rhombohedral Sr4N2ICl (R-3m) by r2SCAN+rVV10 → volume of the unit cell (hexagonal axes) 590.4 Å³, number of atoms in the cell 24, volume per atom 24.60 Å³
cubic Lu6Ga2N (Fm-3m) by MACE-MPA-0 (machine-learned potential) → volume of the unit cell (36 atoms) 792.4 Å³
orthorhombic NbWSi4 (Cmmm) by r2SCAN → volume of the unit cell 167.7 Å³, number of formula units Z 2, volume per atom 13.98 Å³
Ca2CrSbO6 (P21/c) by MACE-MPA-0 (machine-learned potential) → volume of the unit cell (20 atoms) 239.2 Å³
rhombohedral SnSb2Te4 (R-3m) by vdW-DF3-opt2 → volume of the unit cell (hexagonal axes, Z = 3) 680.6 Å³
monoclinic Si2H6IBr (P2_1) by r2SCAN+D4 → volume of the unit cell (20 atoms) 371.4 Å³
orthorhombic GaAl2Sb3 (Immm) by r2SCAN → volume of the unit cell (12 atoms) 276.9 Å³, volume per atom 23.08 Å³
cubic perovskite strontium ferrate(IV) (Pm-3m) by PET-OMat-S (machine-learned potential) → volume of the unit cell 59.46 Å³, number of formula units Z 1, volume per atom 11.89 Å³
cubic Cs2Sn2O3 (I2_13) by r2SCAN+rVV10 → volume of the unit cell 707.3 Å³, number of formula units Z 4
monoclinic In2GeBr2I2 (C2/m) by SevenNet-l3i5 (machine-learned potential) → volume of the unit cell 521.5 Å³, number of atoms in the cell 14
orthorhombic V3SnO8 (Immm) by HSEsol → volume of the unit cell 240.9 Å³, number of formula units Z 2
hexagonal NbRu7 (P-6m2) by PBEsol → volume of the unit cell (Z = 1) 110.6 Å³